Computed values

r²SCAN gives Ag2Cr2TiS6 (P-31m) an average electron effective mass of 1.50 m0.
r²SCAN+D4 predicts that CsKCd2Cl4Br2 (No. 139) has an average electron effective mass of 0.24 m0.
r²SCAN+SOC predicts that BaSr4N2S2 (No. 12) has an average electron effective mass of 0.34 m0.
r²SCAN+rVV10 predicts that CoTh6Cl15 (No. 229) has an average electron effective mass of 2.10 m0.
r²SCAN gives Na2NpVO6 (C2/m) an average electron effective mass of 2.10 m0.
GLLB-SC gives MgCd2S3 (No. 156) (+3.6% equibiaxial strain in (0001), other strain components zero) an average electron effective mass of 0.21 m0.
r²SCAN+rVV10 gives Sm2(Se2O5)2(SeO3) (No. 14) an average electron effective mass of 4.70 m0.
SOGGA11 predicts that Sr3PtO4 (No. 139) has an average electron effective mass of 0.81 m0.
r²SCAN+U+rVV10 gives CsCuCo2Cl8 (No. 148) an average electron effective mass of 4.50 m0.
r²SCAN gives RbNdW2O8 (C2/c) an average electron effective mass of 4.30 m0.
HSE06 with spin-orbit coupling where it matters, over all directions predicts that BeSnSb2 (I-42d) has an average electron effective mass of 0.29 m0.
r²SCAN gives SrMgBiH (No. 129) an average electron effective mass of 0.35 m0.
r²SCAN+rVV10 gives K(H2)(SH) (No. 26) an average electron effective mass of 1.50 m0.
HSE gives K5H3F2 (No. 12) an average electron effective mass of 0.94 m0.
r²SCAN predicts that Cs2Cu2HfSe4 (No. 5) (remark: doubtful: the gap is so narrow that the bands may be inverted) has an average electron effective mass of 1.80 m0.
WC predicts that Hf3SnS8 (No. 3) (remark: doubtful: the gap is so narrow that the bands may be inverted) has an average electron effective mass of 0.59 m0.
r²SCAN+U gives K2NaFeO3 (No. 67) an average electron effective mass of 0.62 m0.
AK13 predicts that Au2AlBSe4 (I-4) has an average electron effective mass of 0.14 m0.
r²SCAN predicts that Cs2LiPO4 (No. 36) has an average electron effective mass of 0.45 m0.
LDA predicts that BeCu2Br4 (No. 121) has an average electron effective mass of 0.25 m0.
HISS gives KSnFI2 (No. 11) (remark: doubtful) an average electron effective mass of 0.55 m0.
vdW-DF-C09 gives KBaSb (No. 194) an average electron effective mass of 0.25 m0.
LDA predicts that Cs2CoSeSF (No. 8) (remark: doubtful) has an average electron effective mass of 0.83 m0.
r²SCAN gives Li5GeP3 (No. 14) an average electron effective mass of 0.88 m0.